| Crystal | Space group | Case | Functional | Remark | Defect formation energy E^f for a mid-gap Fermi level [eV] |
|---|---|---|---|---|---|
| Cd2Si2AsP3 | C2 | Nb on Si's site, in the growth that favours it most | r2SCAN with HSE06 band edges | - | 2.22 |
| DyNaSe2 | R-3m | As dopant on a Se site, at the defect's most favorable μ limit | r2SCAN+rVV10 with HSE06 band edges | further charges may be stable | 0.86 |
| sillimanite (Al2O5Si) | - | Cl dopant on an O site, Wyckoff position 4c at (0.0, 0.25, 0.52), growth conditions giving the defect its lowest formation energy | r2SCAN with HSE06 band edges | - | 0.49 |
| Ba3O6Y2 | I4/mmm | Mg dopant on an Y site, at the defect's most favorable μ limit | r2SCAN with HSE06 band edges | - | -0.14 |
| Ga4GeSb2Te | I-42m | Ge vacancy, in the growth that favours it most | r2SCAN+rVV10 with HSE06 band edges | further charges may be stable | 1.48 |
| CuGaOS | P21/c | Ga-on-Cu antisite, at the defect's most favorable μ limit | r2SCAN with HSE06 band edges | further charges may be stable | 2.22 |
| O12TeY6 | R-3 | Te interstitial, at the defect's most favorable μ limit | r2SCAN with HSE06 band edges | further charges may be stable | 5.76 |
| Ga2GeN4Zn | I-42m | vacancy on the N sublattice, chemical potentials set by the host's decomposition products | r2SCAN with HSE06 band edges | - | 1.85 |
| uranyl chloride (UO2Cl2) | Pnma | Cl-on-O antisite, Wyckoff 4c, x = 0.3, y = 0.25, z = 0.94, at equilibrium with the competing phases the host would decompose into | r2SCAN with HSE06 band edges | - | 0.53 |
| Ra2Se3Sr | P-3m1 | Li dopant on a Sr site, at the defect's most favorable μ limit | r2SCAN+rVV10 with HSE06 band edges | further charges may be stable | 0.73 |
| Ca2O8Ti3 | C2/m | La dopant on a Ca site, at the defect's most favorable μ limit | r2SCAN with HSE06 band edges | further charges may be stable | -1.39 |
| wurtzite indium phosphide | - | In interstitial, at the defect's most favorable μ limit | r2SCAN+rVV10 with HSE06 band edges | - | 2.24 |